DFT-r2SCAN predicts that AlLaBaO₄ (space group I4mm) has a unit cell volume (14 atoms) of 189.8 Å³ and a volume per atom of 13.56 Å³.
HSE12 predicts that ScLiRb₂H₆ (space group Fm-3m) has a unit cell volume (40 atoms) of 608.4 Å³ and a volume per atom of 15.21 Å³.
DFT-r2SCAN gives Al₁₃Pd₂ (space group I4/m) a unit cell volume of 499.5 Å³, a number of formula units Z of 2 and a volume per atom of 16.65 Å³.
r2SCANh gives SnAl₂ZnN₄ (space group I-4) a unit cell volume of 187.7 Å³, a number of atoms in the cell of 16 and a volume per atom of 11.73 Å³.